[DFT-r2SCAN] monoclinic MgZn₂Be₂Te₅ [No. 5]: net moment per formula unit = 0.00 μB
[DFT-HSE06] rhombohedral Sm₂Ga₂Te [No. 166] (remark: 4f moments left out): net moment per formula unit = 0.00 μB
[LDA+U] tetragonal magnesium chromite (MgCr₂O₄) [No. 141]: net moment per formula unit = 0.00 μB
[DFT-PBEsol] rhombohedral MnFeF₆ [No. 148] (remark: not the ground state): net moment per formula unit = 7.80 μB
[optB86b-vdW] GaMo4S8 [F-43m]: net moment per formula unit = 1.00 μB
[DFT-HSE06] LaAsS [Pnma]: net moment per formula unit = 0.00 μB
[DFT-PBEsol] orthorhombic TaSn₂ [No. 70]: net moment per formula unit = 0.00 μB
[DFT-HSE06] PbSb2O6-type calcium metaantimonate [No. 162]: net moment per formula unit = 0.00 μB
[DFT-r2SCAN] tetragonal K₃W₂Mo₂O₁₂ [No. 123]: net moment per formula unit = 0.00 μB
[DFT-r2SCAN] SrSnGeSe3S [Ama2]: net moment per formula unit = 0.00 μB
[DFT-r2SCAN] Sr2H2Se [I4/mmm]: net moment per formula unit = 0.00 μB
[DFT-r2SCAN] cubic Cu₆MgO₈ [No. 225] (remark: the magnetic order is undecided): net moment per formula unit = 1.98 μB